Computed values

Within r²SCAN, Li3BO3 (P21/c) is found to have a formation energy relative to the convex hull of 0.0 meV per atom, a cohesion energy of 5.20 eV/atom and a calculated density of 2.20 g/cc.
Within r2SCAN+rVV10, Cs₂ReOCl₅ (I4mm) is found to have a formation energy relative to the convex hull of 51 meV per atom, a cohesion energy of 3.84 eV/atom, a calculated density of 4.19 g/cc and a formation energy with SOC of -1.730 eV/atom.
Within r2SCAN+rVV10, BaYAgTe3 (C2/m) is found to have a formation energy relative to the convex hull of 62 meV per atom, a cohesion energy of 4.31 eV/atom, a calculated density of 6.00 g/cc and a formation energy with SOC of -1.423 eV/atom.
When RbBr (Fm-3m) is measured, the cohesive energy is 139.3 kcal/mol and the density is 3.35 g/cm³ (single crystal, 300 K). Within r2SCAN+rVV10, rock-salt rubidium bromide (Fm3̄m) is found to have a formation energy relative to the convex hull of 0.0 meV per atom, a cohesion energy of 3.14 eV/atom and a calculated density of 3.42 g/cc.